DFT results

Na2TeO4 in Pbcn / DFT-r2SCAN / Te 5s PDOS per atom integrated over occupied states: 0.7 / tellurium 5s band centre (filled states only, valence band top at zero): -9.24 eV / Te 5p PDOS per atom integrated over occupied states: 1.3 / tellurium 5p band centre (filled states only, valence band top at zero): -5.04 eV / O 2p PDOS per atom integrated over occupied states: 5.1 / oxygen 2p band centre (filled states only, valence band top at zero): -2.05 eV
MnFeTe2 (manganese iron telluride) in P-4m2, tetragonal / r²SCAN+rVV10 / Mn 3d PDOS per atom integrated over occupied states: 5.6 / manganese 3d band centre (filled states only, valence band top at zero): -2.86 eV / Fe 3d PDOS per atom integrated over occupied states: 6.6 / iron 3d band centre (filled states only, valence band top at zero): -3.01 eV / Te 5s PDOS per atom integrated over occupied states: 1.9 / tellurium 5s band centre (filled states only, valence band top at zero): -11.23 eV